Computed values

PBEsol gives Na2LiMnH6 (No. 164) a unit cell volume of 111.0 Å³ and a number of formula units Z of 1.
PBE predicts that MgCdZn2Te4 (No. 6) has a unit cell volume of 258.5 Å³ and a number of formula units Z of 1.
r2SCAN predicts that K2SO3 (P-3m1) has a unit cell volume (12 atoms) of 212.8 Å³.
r2SCAN+rVV10 gives Na2UPuSe4 (P2/m) a unit cell volume (Z = 1) of 211.5 Å³.
r2SCAN predicts that MnIrZn4 (No. 12) has a unit cell volume (Z = 2) of 164.6 Å³ and a volume per atom of 13.72 Å³.
PET-OMat-S+D3(BJ) (machine-learned potential) predicts that PbMg3SeTe3 (Pmm2) has a unit cell volume (Z = 1) of 275.8 Å³.
BLYP gives Cs3Rb2CuBiSb (No. 160) a unit cell volume (hexagonal axes) of 1144 Å³, a number of atoms in the cell of 24 and a volume per atom of 47.68 Å³.
PBEsol gives LaCl2I (No. 11) a unit cell volume of 231.8 Å³, a number of formula units Z of 2 and a volume per atom of 28.97 Å³.
r2SCAN gives YCu3Ga2 (No. 65) a unit cell volume (Z = 2) of 185.4 Å³ and a volume per atom of 15.45 Å³.
r2SCAN predicts that BaSnS3 (No. 167) has a unit cell volume (hexagonal axes) of 761.9 Å³ and a number of atoms in the cell of 30.
MACE-MPA-0 (machine-learned potential) gives CuIn2GeO6 (No. 187) a unit cell volume (10 atoms) of 121.2 Å³.
r2SCAN+U gives BaGdFe2O5 (Pmma) a unit cell volume (Z = 2) of 238.1 Å³.
r2SCAN gives copper indium diselenide (No. 156) a unit cell volume of 98.39 Å³ and a number of atoms in the cell of 4.
PBEsol predicts that LaAu2AgAl2 (No. 164) has a unit cell volume of 119.8 Å³, a number of formula units Z of 1 and a volume per atom of 19.96 Å³.
rev-vdW-DF2 predicts that sulfur (No. 136) (remark: doubtful: the k-mesh, or the interpolation on it, may be too coarse) has a unit cell volume of 90.57 Å³, a number of atoms in the cell of 4 and a volume per atom of 22.64 Å³.
PBE gives Ge3STe2 (No. 164) a unit cell volume (6 atoms) of 147.8 Å³.